DFT results

MS-B86bl run on cubic FeGaMnV (F-43m, no. 216), under uniaxial strain of +3.6% in the [111] direction, other dimensions fixed (remark: doubtful) finished: density of electronic states g(E) within roughly 0.2 eV on either side of the Fermi level = 0.594 states/eV per atom, average Fermi velocity = 1.914 10⁵ m/s, spin polarization near the Fermi level = -94.56 %, maximum local spin moment = 1.452 Bohr magnetons
DFT-r2SCAN run on CaMg6Ga2 (P4/mmm) finished: E_f = -0.19 eV/atom
DFT-r2SCAN run on rhombohedral CsO3RbSn2 (R-3m, no. 166) finished: a-axis length = 6.139 Å, unit-cell edge length c = 16.15 Å
DFT-r2SCAN run on Ba8SrMg4H (I4/m) finished: Ba 5p PDOS per atom integrated over occupied states = 6.0, barium 5p band centre (filled states only, Fermi level at zero) = -14.56 eV, H 1s PDOS per atom integrated over occupied states = 1.7, hydrogen 1s band centre (filled states only, Fermi level at zero) = -4.22 eV
DFT-PBEsol run on tetragonal Ag2BaTe2 (I4/mmm, no. 139) (remark: without LO-TO splitting) finished: top zone-centre optical mode = 131 cm⁻¹
DFT-r2SCAN run on trigonal Mg50Y3Zr (P3m1, no. 156) finished: shear modulus μ = 18 GPa, Young's modulus = 47 GPa
r²SCAN+U+rVV10 run on monoclinic K2WCl6 (potassium hexachlorotungstate(IV)) (C2/m, no. 12) finished: atomic volume = 26.1 Å³ per atom
r²SCAN+rVV10 run on monoclinic Al3GaIn4N8 (Pm, no. 6), neutral indium vacancy (site 3 of 4), simulation box of 32 atoms finished: total magnetization of the cell = 3 Bohr magnetons, maximum local spin moment = 0.631 Bohr magnetons
r²SCAN+rVV10 run on rhombohedral SrSn2As2 (0001) on a hexagonal SrIn2P2 (0001) substrate finished: shortest film–substrate distance = 3.30 Å, dipole potential step across the interface = -1.02 eV
r²SCAN+rVV10 run on monoclinic IrLa6P2S3 (C2/m, no. 12) finished: E_f = -1.97 eV/atom
DFT-HSE06 run on rhombohedral CaMnO8Se2 (R-3, no. 148) finished: calculated Eg = 3.91 eV
r²SCAN+rVV10 run on Cd5Te4S (R3m) finished: elastic constant C11 = 67.2 GPa, elastic constant C12 = 35.0 GPa, elastic constant C13 = 31.9 GPa, elastic constant C33 = 73.4 GPa, elastic constant C44 = 11.7 GPa, elastic constant C14 = -5.7 GPa